Simulation summary

We ran MACE-MPA-0 (machine-learned potential) on rhombohedral GaLu<sub>3</sub>O<sub>6</sub> (R3) and found that its unit cell volume (hexagonal axes) is 379.6 Å³ and its number of atoms in the cell is 30. We ran r2SCAN on monoclinic lead metasilicate (PbSiO<sub>3</sub>) (P2<sub>1</sub>/c) and found that its volume of the conventional unit cell (20 atoms) is 309.4 Å³.